Crystal  Symmetry  Functional  Result
Hf2NS  Pmm2  MS2  conventional cell volume (Z = 1) 57.24 Å³
RhNiMg2  P4/mmm  optB86b-vdW  conventional cell volume (4 atoms) 57.36 Å³; volume per atom 14.34 Å³
Cs4MgIn2As4  Pccm  r²SCAN  conventional cell volume (Z = 2) 829.0 Å³; volume per atom 37.68 Å³
NaTl3Br4  Cmmm  GGA-PBEsol  conventional cell volume (16 atoms) 531.6 Å³; volume per atom 33.23 Å³